According to r²SCAN, PuGeON (Pmmn) has a formation energy of -1.39 eV per atom.

At the HSE06 level, Ir4TiHf3 (Imm2) shows a lowest optical phonon at the zone centre (negative if imaginary) of 42.67 cm⁻¹.

At the r2SCAN + spin-orbit coupling level, hole-type charge carriers in Bi4SeS5 (C2/m) (remark: The undoped crystal's own electrons and holes change the coefficient by 10 μV/K or more up to 10¹⁸ per cm³ at 300 K, up to 10²⁰ at 600 K and up to 10²⁰ at 900 K, and the second set's often at heavier doping and lower temperature too. Those values, of which some even have their sign reversed, hang on the gap, and on giving electrons and holes the same relaxation time. r2SCAN usually makes a gap too narrow. HSE06 gives these bands a gap of 0.44 eV) shows a Seebeck coefficient at 900 K (doping 1e+18 per cm³) of -162 μV/K, a Seebeck coefficient at 900 K (doping 1e+19 per cm³) of -152 μV/K and a Seebeck coefficient at 900 K (doping 1e+21 per cm³) of 188 μV/K.

According to r²SCAN, Ca2MgIr3 (P63/mmc) has a states at the Fermi level per eV per atom of its element (Ca 3d) of 0.18 and a states at the Fermi level per eV per atom of its element (Ir 5d) of 1.48.

According to HSE06 + spin-orbit coupling, ZnSe1−xTex (x = 0.9375)/InxGa1−xAs (x = 0.75), (110) orientation, at the in-plane lattice constant of In0.75Ga0.25As has a hole barrier from the first layer into the second of -0.064 eV, a computed first layer's gap of 1.948 eV and a computed second layer's gap of 0.421 eV.

At the r²SCAN level, ZnIrCa (C2/m) shows a resistivity times mean free path along worst axis of 70.1 ×10⁻¹⁶ Ω m².

According to r²SCAN, CrMo6W2 (P-3m1) has a bulk modulus of 255 GPa.

At the AMSET (on r2SCAN's bands) level, In3AsP2 (Imm2) (wavelength: 670, thickness: 2000, diameter: 20, bias: 3, gap: HSE06, bands: semilocal, shift: 0.55) (remark: with an input set by hand) shows a mobility of electrons in the photodiode of 4984.4 cm²/(V s) and a mobility of holes in the photodiode of 168.3 cm²/(V s).

At the PBEsol level, Pt2Fe4NbTa (P4/mmm) (1 + 1 superlattice) shows a density of 13.90 g/cm³, a mean distance to the nearest neighbour of 2.638 Å, a lattice constant a of 3.809 Å, a lattice constant c of 7.306 Å, a mean distance from Ta to its 12 nearest neighbours of 2.658 Å and a mean distance from Nb to its 12 nearest neighbours of 2.656 Å.

At the r2SCAN+U level, Sr2InWO6 (P21/c) shows a mean phonon frequency (Sr) of 133 cm-1, a mean phonon frequency (In) of 186 cm-1, a mean phonon frequency (W) of 189 cm-1 and a mean phonon frequency (O) of 398 cm-1.

According to PBEsol, Ca4IrRh3Ag2 (Cm) has a volume of 20.6 Å³ per atom.

According to r²SCAN, Ca3N2 (P-3m1) has a volume of 17.1 Å³ per atom.